Computed values

When 2H-AgGaO₂ (space group P6₃/mmc, hexagonal) is calculated with r2SCAN meta-GGA, the elastic constant (C11) is 259 GPa, the elastic constant (C12) is 94.9 GPa, the elastic constant (C13) is 79.8 GPa, the elastic constant (C33) is 449 GPa and the elastic constant (C44) is 13.8 GPa. When BaSrAg2S2Se (space group Cm) is calculated with r2SCAN meta-GGA, the lowest optical phonon at the zone centre (negative if imaginary) is 55.78 cm⁻¹, the mean electronic relative permittivity is 6.108 and the long-wavelength refractive index (mean over directions) is 2.471.